Simulation summary

1. BaSrPdHg [F-43m], (211) surface plane: r2SCAN+rVV10 surface energy σ 0.7 J/m²
2. ordered Sn₀.₅Si₀.₅C [P6₃mc], (11-20) surface plane, 8.4 Å thick film: r²SCAN (remark: doubtful: it includes the strain energy of another functional's geometry) surface energy σ 1.9 J/m²
3. Ca2Tl3Bi3 [Pmmm], (111) surface: r2SCAN+rVV10 surface energy σ 0.6 J/m²
4. CoNiAs2 [P-3m1], (11-20) surface, 3.6 Å film: PET-OMat-S (machine-learned potential) surface energy σ 0.5 J/m²
5. GaBP2 [P3m1], (11-20) surface, 5.2 Å film: optB88-vdW (remark: doubtful: it includes the strain energy of another functional's geometry) surface energy σ 0.8 J/m²
6. Ni₃GaSb [P-6m2], (10-12) surface plane, non-spin-polarized: r²SCAN surface energy σ 1.6 J/m²
7. Li2ThN2 [P-3m1], (0001) surface: r²SCAN surface energy σ 0.8 J/m²
8. Mg₂In [P-62m], (10-11) surface plane: r²SCAN surface energy σ 0.6 J/m²
9. Ta₃Be₂ [P4/mbm], (110) surface plane: r²SCAN surface energy σ 3.0 J/m²
10. strontium nitride iodide (Sr₂NI) [R-3m], (11-20) surface plane, 7.9 Å thick film: PBEsol+D3(BJ) surface energy σ 0.9 J/m²
11. Pd₅TlAs [P4/mmm], (112) surface plane: r2SCAN+rVV10 surface energy σ 1.5 J/m²
12. IrBe₂B₂ [I4/mmm], (112) surface plane: PBE surface energy σ 0.6 J/m²
13. fct PtFe, (110) surface plane, 5.7 Å thick film: PBEsol surface energy σ 2.5 J/m²
14. hexagonal lanthanum oxide [P-3m1], (0001) surface plane, 6.0 Å thick film: SevenNet-l3i5 (machine-learned potential) surface energy σ 0.6 J/m²
15. Pa₃Al [I4/mmm], (112) surface plane: r2SCAN+rVV10 surface energy σ 1.8 J/m²
16. CaAuPb [Pmmn], (021) surface plane, same orientation, cut at a different position: r²SCAN surface energy σ 0.7 J/m²
17. AlTaO4 [Pbcn], (010) surface, 11.3 Å film: SevenNet-0 (machine-learned potential) surface energy σ 1.1 J/m²
18. half-Heusler HfNiPb, (100) surface plane, non-spin-polarized: r2SCAN+rVV10 (remark: may be polar) surface energy σ 2.1 J/m²
19. CaRuSi₃ [I4mm], (103) surface plane: r²SCAN surface energy σ 1.3 J/m²
20. CsSr₄Pt₂Ag₂ [Immm], (001) surface plane, same orientation, cut at a different position: PBE surface energy σ 0.1 J/m²
21. LaRhSi [P2₁3], (210) surface plane: r²SCAN surface energy σ 1.3 J/m²
22. Au₂AlSn [P-6m2], (11-20) surface plane, 6.1 Å thick film: SevenNet-0 (machine-learned potential) surface energy σ 0.5 J/m²
23. Pt₅AuSn₂ [I4mm], (001) surface plane: r²SCAN surface energy σ 1.1 J/m²
24. ErPtSi [Pnma], (201) surface plane: r²SCAN surface energy σ 1.6 J/m²